Simulation summary

Crystal, Symmetry, System, Theory, Remark, Result
YAl7N8, Cm, "N vacancy, site 2a at 0.7 0 0.01", r2SCAN with HSE06 band edges, further charges may be stable, "ZPL of the conduction-band-to-defect transition (initial charge state +2) 3.03 eV; structural relaxation energy after a defect of charge +2 captures an electron 0.96 eV; average phonon energy for electron capture in charge state +2 57 meV; Huang–Rhys factor S (lower bound, electron capture, q = +2) 16.8; configuration-coordinate crossing-point barrier for electron capture by the +2 charge state 1.12 eV; photoluminescence peak energy for radiative recombination of a conduction-band electron with the defect in charge state +2 2.08 eV"
TiSnO4, I41md, "N on O's site, site 8b at 0 0.2 0.24", r2SCAN with HSE06 band edges, -, "ZPL of the conduction-band-to-defect transition (initial charge state 0) 1.82 eV; structural relaxation energy after a defect of charge 0 captures an electron 1.22 eV; average phonon energy for electron capture in charge state 0 59 meV; Huang–Rhys factor S (lower bound, electron capture, q = 0) 20.7; configuration-coordinate crossing-point barrier for electron capture by the 0 charge state 0.08 eV"
Sr2InTaO6, I4/m, Sr vacancy, r2SCAN with HSE06 band edges, "The perfect crystal gains by a distortion that a defect or a carrier set off in another calculation, so it is probably unstable at 0 K, and these numbers are for the undistorted form", "ZPL of the conduction-band-to-defect transition (initial charge state -1) 4.63 eV; structural relaxation energy after a defect of charge -1 captures an electron 1.26 eV; average phonon energy for electron capture in charge state -1 51 meV; Huang–Rhys factor S (lower bound, electron capture, q = -1) 24.6; configuration-coordinate crossing-point barrier for electron capture by the -1 charge state 2.27 eV; photoluminescence peak energy for radiative recombination of a conduction-band electron with the defect in charge state -1 3.38 eV"
chalcopyrite Ga₀.₅Al₀.₅As, -, Al vacancy, r2SCAN with HSE06 band edges, further charges may be stable, "no-phonon line energy for hole trapping by the defect in charge state -3 1.21 eV; Franck–Condon shift for hole capture at charge -3 0.14 eV; ⟨ħω⟩ (h⁺ capture, initial q = -3) 21 meV; lower bound on the Huang–Rhys factor S for hole capture in charge state -3 6.3; classical barrier height E_b for nonradiative h⁺ capture at q = -3 2.16 eV; photoluminescence peak energy for radiative recombination of a valence-band hole with the defect in charge state -3 1.08 eV"
orthorhombic inverse perovskite Sr₃SiO, -, antisite O on the Si sublattice, r2SCAN+rVV10 with HSE06 band edges, further charges may be stable, "no-phonon line energy for hole trapping by the defect in charge state 0 0.38 eV; Franck–Condon shift for hole capture at charge 0 0.26 eV; ⟨ħω⟩ (h⁺ capture, initial q = 0) 30 meV; lower bound on the Huang–Rhys factor S for hole capture in charge state 0 8.7; classical barrier height E_b for nonradiative h⁺ capture at q = 0 0.01 eV"
Cu₂ZnSiTeS₃, No. 8, P incorporated on the Si sublattice, r2SCAN with HSE06 band edges, -, "ZPL of the conduction-band-to-defect transition (initial charge state +1) 0.96 eV; structural relaxation energy after a defect of charge +1 captures an electron 0.46 eV; average phonon energy for electron capture in charge state +1 30 meV; Huang–Rhys factor S (lower bound, electron capture, q = +1) 15.4; configuration-coordinate crossing-point barrier for electron capture by the +1 charge state 0.14 eV; photoluminescence peak energy for radiative recombination of a conduction-band electron with the defect in charge state +1 0.51 eV"
Y₆MoO₁₂, No. 148, Y self-interstitial, DD-RSH-CAM, further charges may be stable, "no-phonon line energy for hole trapping by the defect in charge state +2 3.03 eV; Franck–Condon shift for hole capture at charge +2 1.09 eV; ⟨ħω⟩ (h⁺ capture, initial q = +2) 79 meV; lower bound on the Huang–Rhys factor S for hole capture in charge state +2 13.8; classical barrier height E_b for nonradiative h⁺ capture at q = +2 0.87 eV; photoluminescence peak energy for radiative recombination of a valence-band hole with the defect in charge state +2 1.94 eV"
magnesium chromate, No. 63, interstitial H atom, r2SCAN with HSE06 band edges, -, "no-phonon line energy for hole trapping by the defect in charge state 0 2.40 eV; Franck–Condon shift for hole capture at charge 0 0.91 eV; ⟨ħω⟩ (h⁺ capture, initial q = 0) 78 meV; lower bound on the Huang–Rhys factor S for hole capture in charge state 0 11.7; classical barrier height E_b for nonradiative h⁺ capture at q = 0 0.61 eV; photoluminescence peak energy for radiative recombination of a valence-band hole with the defect in charge state 0 1.49 eV"
C₆H₁₂O₂, No. 2, "H vacancy, site 2i at 0.13 0.22 0.2", r2SCAN+rVV10 with HSE06 band edges, -, ZPL of the conduction-band-to-defect transition (initial charge state +1) 5.43 eV; structural relaxation energy after a defect of charge +1 captures an electron 0.78 eV; average phonon energy for electron capture in charge state +1 114 meV; configuration-coordinate crossing-point barrier for electron capture by the +1 charge state 6.96 eV; photoluminescence peak energy for radiative recombination of a conduction-band electron with the defect in charge state +1 4.65 eV; PL band width W(300 K) for electron capture by the +1 state 0.71 eV
HgBeS₂, No. 122, antisite S on the Hg sublattice, r2SCAN with HSE06 band edges, -, "no-phonon line energy for hole trapping by the defect in charge state -1 1.73 eV; Franck–Condon shift for hole capture at charge -1 0.93 eV; ⟨ħω⟩ (h⁺ capture, initial q = -1) 21 meV; lower bound on the Huang–Rhys factor S for hole capture in charge state -1 43.8; classical barrier height E_b for nonradiative h⁺ capture at q = -1 0.17 eV; photoluminescence peak energy for radiative recombination of a valence-band hole with the defect in charge state -1 0.80 eV"
La₂Ti₂SiO₉, No. 12, "La vacancy, site 4i at 0.11 0 0.69", r2SCAN with HSE06 band edges, -, ZPL of the conduction-band-to-defect transition (initial charge state -2) 2.58 eV; structural relaxation energy after a defect of charge -2 captures an electron 1.12 eV; average phonon energy for electron capture in charge state -2 73 meV; configuration-coordinate crossing-point barrier for electron capture by the -2 charge state 0.48 eV; photoluminescence peak energy for radiative recombination of a conduction-band electron with the defect in charge state -2 1.46 eV; PL band width W(300 K) for electron capture by the -2 state 0.71 eV
alpha-platinum(IV) oxide, No. 186, Pt vacancy, r2SCAN+rVV10 with HSE06 band edges, further charges may be stable, no-phonon line energy for hole trapping by the defect in charge state -2 2.41 eV; Franck–Condon shift for hole capture at charge -2 0.13 eV; photoluminescence peak energy for radiative recombination of a valence-band hole with the defect in charge state -2 2.28 eV; luminescence band width at 300 K for capture of a hole by the defect with charge -2 0.19 eV
Li2SrGeS4, I-42m, Sb on Ge's site, r2SCAN with HSE06 band edges, -, "no-phonon line energy for hole trapping by the defect in charge state 0 2.13 eV; Franck–Condon shift for hole capture at charge 0 0.66 eV; ⟨ħω⟩ (h⁺ capture, initial q = 0) 38 meV; lower bound on the Huang–Rhys factor S for hole capture in charge state 0 17.3; classical barrier height E_b for nonradiative h⁺ capture at q = 0 0.82 eV; photoluminescence peak energy for radiative recombination of a valence-band hole with the defect in charge state 0 1.47 eV"
ordered Cd₀.₅Zn₀.₅Se, No. 8, "antisite Se on the Zn sublattice, site 2a at 0.75 0 0.24", r2SCAN+rVV10 with HSE06 band edges, further charges may be stable, "ZPL of the conduction-band-to-defect transition (initial charge state +1) 1.32 eV; structural relaxation energy after a defect of charge +1 captures an electron 0.46 eV; average phonon energy for electron capture in charge state +1 20 meV; Huang–Rhys factor S (lower bound, electron capture, q = +1) 22.8; configuration-coordinate crossing-point barrier for electron capture by the +1 charge state 0.40 eV; photoluminescence peak energy for radiative recombination of a conduction-band electron with the defect in charge state +1 0.86 eV"
xenotime YPO4, I41/amd, Mg on Y's site, r2SCAN with HSE06 band edges, further charges may be stable, "ZPL of the conduction-band-to-defect transition (initial charge state 0) 6.46 eV; structural relaxation energy after a defect of charge 0 captures an electron 1.35 eV; average phonon energy for electron capture in charge state 0 77 meV; Huang–Rhys factor S (lower bound, electron capture, q = 0) 17.5; configuration-coordinate crossing-point barrier for electron capture by the 0 charge state 4.83 eV; photoluminescence peak energy for radiative recombination of a conduction-band electron with the defect in charge state 0 5.11 eV"
Li₂Mg₂P₃O₉N, No. 198, "S incorporated on the O sublattice, site 12b at 0.01 0.89 0.21", r2SCAN with HSE06 band edges, further charges may be stable, "ZPL of the conduction-band-to-defect transition (initial charge state +1) 5.82 eV; structural relaxation energy after a defect of charge +1 captures an electron 1.20 eV; average phonon energy for electron capture in charge state +1 75 meV; Huang–Rhys factor S (lower bound, electron capture, q = +1) 15.9; configuration-coordinate crossing-point barrier for electron capture by the +1 charge state 4.42 eV; photoluminescence peak energy for radiative recombination of a conduction-band electron with the defect in charge state +1 4.61 eV"
CdSnAsP, No. 24, O incorporated on the As sublattice, r2SCAN+rVV10 with HSE06 band edges, further charges may be stable, "no-phonon line energy for hole trapping by the defect in charge state -1 0.53 eV; Franck–Condon shift for hole capture at charge -1 0.30 eV; ⟨ħω⟩ (h⁺ capture, initial q = -1) 17 meV; lower bound on the Huang–Rhys factor S for hole capture in charge state -1 17.2; classical barrier height E_b for nonradiative h⁺ capture at q = -1 0.04 eV"
ZrSiO4, I41/amd, Al on Zr's site, r2SCAN with HSE06 band edges, -, "ZPL of the conduction-band-to-defect transition (initial charge state 0) 5.19 eV; structural relaxation energy after a defect of charge 0 captures an electron 1.20 eV; average phonon energy for electron capture in charge state 0 75 meV; Huang–Rhys factor S (lower bound, electron capture, q = 0) 16.0; configuration-coordinate crossing-point barrier for electron capture by the 0 charge state 3.32 eV; photoluminescence peak energy for radiative recombination of a conduction-band electron with the defect in charge state 0 3.99 eV"
La4SiO8, Pnma, "Cr on La's site, site 4c at 0.01 0.25 0.01", r2SCAN with HSE06 band edges, -, "ZPL of the conduction-band-to-defect transition (initial charge state +1) 2.95 eV; structural relaxation energy after a defect of charge +1 captures an electron 1.53 eV; average phonon energy for electron capture in charge state +1 66 meV; Huang–Rhys factor S (lower bound, electron capture, q = +1) 23.4; configuration-coordinate crossing-point barrier for electron capture by the +1 charge state 0.33 eV; photoluminescence peak energy for radiative recombination of a conduction-band electron with the defect in charge state +1 1.42 eV"
NaPr(SeO₄)₂, No. 2, interstitial H atom, r2SCAN with HSE06 band edges, -, "no-phonon line energy for hole trapping by the defect in charge state -1 3.14 eV; Franck–Condon shift for hole capture at charge -1 1.42 eV; ⟨ħω⟩ (h⁺ capture, initial q = -1) 52 meV; classical barrier height E_b for nonradiative h⁺ capture at q = -1 0.52 eV; photoluminescence peak energy for radiative recombination of a valence-band hole with the defect in charge state -1 1.72 eV; luminescence band width at 300 K for capture of a hole by the defect with charge -1 0.73 eV"
delafossite silver aluminum oxide, No. 166, Ti incorporated on the Al sublattice, r2SCAN with HSE06 band edges, further charges may be stable, "no-phonon line energy for hole trapping by the defect in charge state 0 2.13 eV; Franck–Condon shift for hole capture at charge 0 0.40 eV; ⟨ħω⟩ (h⁺ capture, initial q = 0) 77 meV; lower bound on the Huang–Rhys factor S for hole capture in charge state 0 5.1; classical barrier height E_b for nonradiative h⁺ capture at q = 0 1.89 eV; photoluminescence peak energy for radiative recombination of a valence-band hole with the defect in charge state 0 1.73 eV"
Sr₃Ga₂O₆, No. 139, O self-interstitial, r2SCAN with HSE06 band edges, further charges may be stable, "ZPL of the conduction-band-to-defect transition (initial charge state -1) 1.99 eV; structural relaxation energy after a defect of charge -1 captures an electron 0.97 eV; average phonon energy for electron capture in charge state -1 55 meV; Huang–Rhys factor S (lower bound, electron capture, q = -1) 17.5; configuration-coordinate crossing-point barrier for electron capture by the -1 charge state 0.27 eV; photoluminescence peak energy for radiative recombination of a conduction-band electron with the defect in charge state -1 1.02 eV"
Ta2Pt3Se8, Pbam, Ta vacancy, r2SCAN with HSE06 band edges, -, no-phonon line energy for hole trapping by the defect in charge state -1 0.69 eV; Franck–Condon shift for hole capture at charge -1 0.09 eV; photoluminescence peak energy for radiative recombination of a valence-band hole with the defect in charge state -1 0.60 eV; luminescence band width at 300 K for capture of a hole by the defect with charge -1 0.16 eV